r²SCAN+DMFT at 600 K with a fixed double counting, paramagnetic run on cobalt monosilicide in P21/c, double counting: fixed, bands: r2scan, kelvin: 600 finished: PM-state E_gap (DMFT) = 0.0 eV, m*/m_band (DMFT) = 1.26, coefficient of the T-linear electronic heat capacity per formula unit in DMFT = 1.1 mJ/(mol K²), largest dynamically screened local magnetic moment along a single axis in the paramagnetic phase (DMFT) = 0.06 μB, largest instantaneous local magnetic moment along one axis from DMFT = 1.28 μB [measured: CoSi (P213): Sommerfeld coefficient = 1.3 mJ/(mol K²)]